We ran MACE-MPA-0 (machine-learned potential) on HgBa₂O₃ (No. 15) and found that its unit cell volume (Z = 8) is 1003 Å³ and its volume per atom is 20.89 Å³. We ran EAM (force field) on Pt₅Co₂Fe (No. 65) and found that its volume of the unit cell (16 atoms) is 214.1 Å³. When FeSc₃Y₃Sb₂ (No. 38) is calculated with PET-OMat-S (machine-learned potential), the unit-cell volume is 441.7 Å³ and the number of formula units Z is 2. When zinc-blende SiGe (No. 216) is calculated with DFT-PBEsol, the unit cell volume is 171.6 Å³, the number of formula units Z is 4 and the volume per atom is 21.45 Å³. We ran HSE06+D3 on RhAg₂SiSe₅ (No. 11) and found that its unit-cell volume is 797.8 Å³, its number of atoms in the cell is 36 and its volume per atom is 22.16 Å³. When Al₂InSb₃ (No. 119) is calculated with DFT-r2SCAN, the unit cell volume (Z = 2) is 375.8 Å³. We ran DFT-r2SCAN on Al₂C (No. 194) and found that its conventional cell volume (6 atoms) is 78.72 Å³. When Re₂Zn₅N₈ (No. 81) is calculated with DFT-HSE06, the volume of the unit cell (15 atoms) is 194.4 Å³. We ran DFT-r2SCAN on SnNa₄RbSb (No. 160) and found that its volume of the unit cell (hexagonal axes) is 662.3 Å³, its number of formula units Z is 3 and its volume per atom is 31.54 Å³. We ran DFT-HSE06 on AlGa₂AgGd (No. 119) and found that its volume of the unit cell (Z = 2) is 193.9 Å³. We ran optB88-vdW on diamond (carbon) and found that its volume of the conventional unit cell (8 atoms) is 45.75 Å³ and its volume per atom is 5.718 Å³. When PbAgBaNaSe₄ (No. 82) is calculated with r2SCAN+rVV10, the unit cell volume (Z = 2) is 466.1 Å³. We ran PET-OMat-S (machine-learned potential) on Fe6CoPdNi2 (P4mm) and found that its volume of the unit cell is 119.6 Å³, its number of atoms in the cell is 10 and its volume per atom is 11.96 Å³. We ran DFT-PBEsol on CO2 (Pa-3) and found that its cell volume V is 195.5 Å³ and its number of atoms in the cell is 12. When Mo₂TaC (No. 194) is calculated with PET-OMat-S (machine-learned potential), the volume of the unit cell (Z = 2) is 113.6 Å³. When BiAg₂NaCl₆ (No. 146) is calculated with DFT-PBEsol, the unit-cell volume (hexagonal axes, 30 atoms) is 759.0 Å³.